Mn3In2Cl8 [C2/m] was studied in r²SCAN+rVV10, where its unit-cell volume equals 658.3 Å³, its number of formula units Z equals 2 and its volume per atom equals 25.32 Å³. Within DFT (PBEsol), Zr2Ir3Cd2 [R-3m] is found to have a unit-cell volume (hexagonal axes) of 387.7 Å³ and a number of formula units Z of 3. Within GFN1-xTB (tight binding), SnSiGe2 [R3m] is found to have a unit-cell volume (hexagonal axes, 12 atoms) of 303.9 Å³. Within r²SCAN+rVV10, Hg2BOF3 [Pm] is found to have a unit-cell volume (Z = 1) of 119.5 Å³. Ni6CuZn3 [P21/m] was studied in DFT (r2SCAN), where its unit-cell volume (Z = 2) equals 224.6 Å³ and its volume per atom equals 11.23 Å³. Within r²SCAN+U+rVV10, Ca2Mo3O8 [P-1] is found to have a unit-cell volume of 172.8 Å³ and a number of atoms in the cell of 13. Zn7S2Se2Te3 [R3m] was studied in hybrid DFT (HSE06), where its unit-cell volume (hexagonal axes, Z = 3) equals 1036 Å³. Within rigid-ion Morse (force field), BaSr5O6 [C2/m] is found to have a unit-cell volume of 423.2 Å³ and a number of formula units Z of 2.